[r2SCAN meta-GGA] LaVS₃ (space group Pnma, #62): effective density of valence states at 300 K = 1.1e+20 per cm³, distance to the next valence band of its spin = 0.00 eV, distance to the valence top of the other spin = 0.19 eV
[r2SCAN+rVV10 and r2SCAN] AgIn5Se4S4 (space group P-42m): strongest Raman line = 204 cm-1, strongest Raman line percent of area = 56, strongest Raman line efficiency = 6600 ×10⁻⁹ per cm per sr, total Raman efficiency = 12000 ×10⁻⁹ per cm per sr, mean electronic permittivity = 6.58
[r2SCAN meta-GGA] NaCr₃V₂Se₈ (space group C2/m, #12): mean Bader basin volume (Na) = 11.9 Å³, mean Bader basin volume (Cr) = 10.7 Å³, mean Bader basin volume (V) = 10.6 Å³, mean Bader basin volume (Se) = 28.8 Å³
[r2SCAN meta-GGA] Ca₂Cu₂Ge₃ (space group Cmcm, #63): absorption of a small sphere in water (400 to 700 nm) = 11 μm²/μm³, absorption of a small sphere in water (700 to 1350 nm) = 9.4 μm²/μm³
[r2SCAN meta-GGA] Zr3Fe7Co2 (space group R-3m): states at the Fermi level per eV per atom of its element (Zr 4d) = 0.60, states at the Fermi level per eV per atom of its element (Fe 3d) = 0.54, states at the Fermi level per eV per atom of its element (Co 3d) = 1.11
[r2SCAN meta-GGA] Ti₂Co₃Sn (space group P3̄m1, #164): theoretical whole band gap of the insulating spin = 0.86 eV
[GGA-PBEsol] Y₆MoSb₂ (space group P6̄2m, #189), (101̄0) facet, 21.0 Å thick: density of states within about 0.2 eV of the Fermi level = 0.865 states/eV per atom
[r2SCAN meta-GGA] KAlP₄O₁₂ (space group C2/m, #12), absolute temperature 600 K: lattice thermal conductivity (b) = 1.1 W/(m K)